When LaCuS2 in P63/mmc is calculated with AM05, the unit cell volume (8 atoms) is 231.9 Å³. We ran MACE-MPA-0+D3(BJ) (machine-learned potential) on Cu2Cs3I in P4/mmm and found that its unit cell volume (Z = 1) is 251.3 Å³ and its volume per atom is 41.89 Å³. When Cu2As2SeS in Pc is calculated with rev-vdW-DF2, the unit cell volume is 212.7 Å³ and the number of formula units Z is 2. When AuC6 in P6/mmm is calculated with optB88-vdW (remark: doubtful: it relaxed to a cell whose proportions differ from the given one's by over 8%), the unit cell volume is 95.13 Å³ and the number of atoms in the cell is 7.